First-principles data

crystal & space group & case & method & remark & result \\
\hline
AgBiOS & #129 & - & r2SCAN shifted to the HSE06 gap & - & refractive index perpendicular to the c axis at 589 nm 3.41; RI at 589 nm (along c) 3.24 \\
HfMn₃N₅Sr & #15 & - & r²SCAN & - & ΔHf -0.92 eV per atom \\
Hf₂InIr & #123 & - & r²SCAN & - & L* 76; a* value -1; b* (CIELAB color) 1; C* 2 \\
rubidium barium orthophosphate (RbBaPO₄) & #62 & - & r²SCAN & - & root mean square displacement (RMSD) of Rb along the crystallographic a axis at 298 K 0.121 angstrom; root mean square displacement (RMSD) of Rb along the crystallographic b axis at 298 K 0.101 angstrom; rms displacement of Rb along c at 298 K 0.109 angstrom; root mean square displacement (RMSD) of Ba along the crystallographic a axis at 298 K 0.084 angstrom; root mean square displacement (RMSD) of Ba along the crystallographic b axis at 298 K 0.104 angstrom; rms displacement of Ba along c at 298 K 0.092 angstrom \\
CdSeO3·H2O & Pnma & - & r2SCAN+rVV10 & - & average Bader charge of Cd 1.40 e; average Bader charge of H 0.63 e; average Bader charge of Se 2.05 e; average Bader charge of O -1.18 e \\
C₁₀H₁₂O₁₄Y₂ & #2 & - & r2SCAN+rVV10 & - & bulk-to-shear modulus ratio 1.86; vl 4.21 km s⁻¹; shear wave velocity 2.36 km s⁻¹; average sound velocity 2.62 km s⁻¹; θD 368 K; minimal lattice thermal conductivity (k_min) 1.1 W/m-K \\
Cu₂La₃Pt₇ & #166 & - & r²SCAN & - & real part of the dielectric function at 633 nm -1.7; imaginary part of the dielectric constant at a wavelength of 633 nm 21 \\
Au₃La₃Sb₄ & #220 & conduction electrons & HSE06 with spin–orbit coupling & - & maximum PF/τ at 300 K 10 ×10¹⁰ W/(m K² s); maximum PF/τ at 600 K 29 ×10¹⁰ W/(m K² s); maximum PF/τ at 900 K 44 ×10¹⁰ W/(m K² s) \\
Cs3IrO4 & I4/mmm & - & r²SCAN & - & lattice constant a 6.824 angstrom; c 7.861 angstrom \\
cobalt arsenide sulfide (CoAsS) & #198 & valence-band holes & HSE06 with spin–orbit coupling & - & maximum PF/τ at 300 K 28 ×10¹⁰ W/(m K² s); maximum PF/τ at 600 K 80 ×10¹⁰ W/(m K² s); maximum PF/τ at 900 K 120 ×10¹⁰ W/(m K² s) \\
AuSn(0001)/tetragonal ZrO₂(101) junction & - & - & r2SCAN+rVV10 & - & smallest cross-interface atomic separation 2.10 angstrom \\
HgTe₄Zn₃ & #31 & zinc self-interstitial, optimal growth conditions for forming the defect & r2SCAN+rVV10 with HSE06 band edges & further charges may be stable & formation energy (EF = Eg/2) 2.43 eV \\
cadmium monosulfide (CdS) & #87 & - & r2SCAN+rVV10 & elastically unstable & C16 -3.1 GPa \\
Ga₄In₃Mg₂ & #2 & - & r²SCAN & - & ε″ (interband, 3 eV) 10; ε″ (interband, 5 eV) 1.9 \\
FGdSe & #129 & at the lattice parameters of GdSF & SevenNet-l3i5+D3(BJ) (machine-learned potential) & - & lowest q = 0 optical phonon frequency ν_opt (minus sign if imaginary) 84.85 cm-1 \\
Cu₆GeLi₂O₁₂Ti₃ & #2 & - & r2SCAN+U, of the electrons alone, at long wavelengths & - & refractive index n 2.445; birefringence magnitude 0.112 \\
Cu₃Ga₄Se₈ & #81 & - & r²SCAN & - & C11 75.2 GPa; C12 42.8 GPa; C13 46.5 GPa; C33 78.5 GPa; C44 34.7 GPa; C66 35.2 GPa \\
AcThTe6 & Amm2 & - & r2SCAN+rVV10 & - & real part of the dielectric function at 633 nm 0.71; imaginary part of the dielectric constant at a wavelength of 633 nm 3.7 \\
N₅Sc₃Y₂ & #71 & - & PET-OMAD-S (machine-learned potential) & - & ΔHf -1.96 eV per atom \\
tetragonal dichromium boride & - & (110) slab, spin polarisation off & r²SCAN & - & specific surface energy 4.12 J m-2 \\
dolomite-type C₂MgO₆Sr & - & - & r2SCAN+rVV10 & - & density 3.41 g/cm³; E_hull (compound itself excluded from the hull) 14 meV/atom; E_coh 6.00 eV per atom \\
O₄RuV & #7 & - & r²SCAN & - & magnetic moment 0.00 μ_B/atom \\
CrF₆Hf & #139 & - & PBEsol & without LO-TO splitting & ω_max(Γ) 660 cm-1 \\
Mo3Ge on Ge(001) & - & - & r²SCAN & - & specific interface energy γi 1.11 J m-2 \\
AuCs₂H₅ & #107 & - & r²SCAN & - & electron effective mass for density of states calculations 1.5 mₑ; CB effective density of states at 300 K 4.5e+19 per cm³; E_CB2 − E_CB1 2.15 eV; effective mass of a hole (m*h) 1.8 mₑ; mdh* 3.7 mₑ; effective density of states in the valence band at 300 K 1.8e+20 per cm³ \\
Ba₃FeNb₂O₉ & #164 & - & PBEsol+DMFT & - & maximum long-time d-shell magnetic moment in the paramagnetic phase 3.813 μ_B; largest instantaneous d-shell magnetic moment 3.847 μ_B \\
Tm2MgSe4 & Fd-3m & - & r²SCAN & - & orientationally averaged static dielectric constant ε(0) 12.2; mean energy ⟨ħω⟩ of the polar phonon modes 28 meV; average phonon energy ⟨ħω⟩ 18 meV \\
DyIrSi₃ & #107 & - & r²SCAN & - & C11 223 GPa; C12 80.7 GPa; C13 102 GPa; C33 257 GPa; C44 66.9 GPa; C66 55.3 GPa \\
GaSbAs (As content 24.4%) & #216 & disordered solid solution & r2SCAN+rVV10 & - & ΔHf -0.25 eV per atom \\
CaMg₃Ni & #65 & - & r²SCAN & - & Ca-3d N(EF) per eV per Ca atom 0.64; Ni-3d N(EF) per eV per Ni atom 0.50 \\
Ba₂Cu₂F₇ & #2 & - & r2SCAN shifted to the HSE06 gap & - & calculated absorption threshold measured from the band-gap energy 0.01 eV; direct absorption onset at α = 10 μm⁻¹ 0.74 eV; direct absorption coefficient at 589 nm 0.025 per μm \\
V4Al3 & I4/mmm & - & r²SCAN & - & ωp (E ∥ a) 4.7 eV; plasma energy along the c axis 1.9 eV \\